formula & space group & theory & remark & result \\
\hline
LaAu intermetallic & Cmcm & PET-OMAD-S (machine-learned potential) & doubtful: it relaxed to a cell whose proportions differ from the given one's by over 8% & conventional cell volume (8 atoms) 212.6 Å³ \\
Cu₂O₅S₂Sc₂Sr₃ & I4/mmm & MS2 & - & conventional cell volume (Z = 2) 426.7 Å³; volume per atom 15.24 Å³ \\
AlGa₃Pd₃Sr₂Zn & Cm & GGA-PBEsol & - & conventional cell volume (Z = 4) 784.8 Å³ \\
BiInSb₂Te₆ & Imm2 & WC & - & conventional cell volume 636.1 Å³; number of atoms in the cell 20 \\
BrO₂U & Cmcm & HSE06+D3(BJ) & - & conventional cell volume 320.6 Å³; number of formula units Z 4 \\
Cu2HgSiTe2Se2 & Fmm2 & r²SCAN+rVV10 & - & conventional cell volume (32 atoms) 795.5 Å³; volume per atom 24.86 Å³ \\
Ge₂Mo₃SiTi₃ & P6̄2m & r²SCAN & - & conventional cell volume (9 atoms) 138.6 Å³ \\
Cd3SiS & P3m1 & MACE-MPA-0 (machine-learned potential) & doubtful: it relaxed to a cell whose proportions differ from the given one's by over 8% & conventional cell volume (Z = 1) 112.7 Å³; volume per atom 22.53 Å³ \\
LaNiGaGe₂ (lanthanum nickel gallium germanide) & Imm2 & r²SCAN & - & conventional cell volume (Z = 2) 187.2 Å³; volume per atom 18.72 Å³ \\
Ca₃Ni₈Al₄ intermetallic & P6₃mc & GGA-PBE & - & conventional cell volume 464.7 Å³; number of atoms in the cell 30 \\
AgCNO & R3m & PET-MAD-S 1.6 (machine-learned potential) & - & conventional cell volume (hexagonal axes) 181.0 Å³; number of atoms in the cell 12 \\
I₃La₂O & C2/m & r²SCAN+rVV10 & - & conventional cell volume (Z = 4) 808.1 Å³ \\
Br₂Ca₂O₂ & C2/m & r²SCAN+rVV10 & - & conventional cell volume (Z = 2) 256.6 Å³ \\
copper(I) orthovanadate & I4̄2m & GGA-PBE & - & conventional cell volume 190.1 Å³; number of atoms in the cell 16 \\
InSn2Cl5 & Aea2 & r²SCAN+rVV10 & - & conventional cell volume (Z = 4) 963.2 Å³; volume per atom 30.10 Å³ \\
Sc₂AlN₃ (scandium aluminum nitride) & P3̄m1 & LAK & - & conventional cell volume 63.33 Å³; number of formula units Z 1; volume per atom 10.55 Å³ \\
Cs2SnBrClI4 & I4mm & GGA-PBEsol & - & conventional cell volume 724.5 Å³; number of atoms in the cell 18 \\
CdSnS₂ (cadmium tin sulfide) & P6₃mc & r²SCAN+rVV10 & - & conventional cell volume 208.1 Å³; number of atoms in the cell 8; volume per atom 26.01 Å³ \\
BaMgS₂ (barium magnesium sulfide) & Pnma & r²SCAN+rVV10 & - & conventional cell volume 415.9 Å³; number of atoms in the cell 16 \\
c-boron monoarsenide & - & GGA-PBEsol & - & conventional cell volume 109.1 Å³; number of atoms in the cell 8; volume per atom 13.63 Å³ \\
Al₄IKO₆ & P6/mmm & r²SCAN & - & conventional cell volume (12 atoms) 246.3 Å³; volume per atom 20.53 Å³ \\
CaTiPt₂Sn intermetallic & I4̄m2 & PET-MAD-S 1.6 (machine-learned potential) & - & conventional cell volume 208.4 Å³; number of formula units Z 2 \\
CaMg₂Ag₂ intermetallic & I4/mmm & HSE & - & conventional cell volume 238.8 Å³; number of formula units Z 2 \\
MgCo₂Ni₂Ga₃ intermetallic & P4/mmm & r²SCAN & - & conventional cell volume (8 atoms) 98.16 Å³ \\
HfAgF₆ (hafnium silver fluoride) & I4/mmm & GGA-PBEsol & - & conventional cell volume 290.9 Å³; number of formula units Z 2 \\
NaAgCdSnS4 & I-4 & vdW-DF3-opt2 & - & conventional cell volume (Z = 2) 406.2 Å³ \\
tetragonal strontium molybdate(VI) & - & revPBE+D3 & - & conventional cell volume 356.6 Å³; number of atoms in the cell 24 \\
Fe₃GaSb₂ (iron gallium antimonide) & P6/mmm & HSE & - & conventional cell volume (Z = 1) 110.7 Å³ \\
CaInI₃ (calcium indium iodide) & P2₁/m & rVV10 & - & conventional cell volume 411.8 Å³; number of atoms in the cell 10; volume per atom 41.18 Å³ \\
Y2RhAuAl4 & Amm2 & r²SCAN & - & conventional cell volume 306.7 Å³; number of atoms in the cell 16; volume per atom 19.17 Å³ \\
GeO₈SiZr₂ & I4̄m2 & r²SCAN & - & conventional cell volume (24 atoms) 273.4 Å³ \\
YScSn₆ intermetallic & P4/mmm & PET-MAD-S 1.6 (machine-learned potential) & - & conventional cell volume 200.1 Å³; number of atoms in the cell 8; volume per atom 25.02 Å³ \\